When the NbRuSb (110)/MgRh2O4 (110) interface is calculated with r2SCAN+rVV10, the ideal work of separation (W_sep) is 3.23 J/m², the minimum interfacial distance is 1.97 Å and the interfacial dipole energy is -0.29 eV.

When the Ho (0001)/Sr3As4 (010) interface is calculated with r2SCAN+rVV10 (remark: this method failed a lab check: work of separation), the ideal work of separation (W_sep) is 2.06 J/m².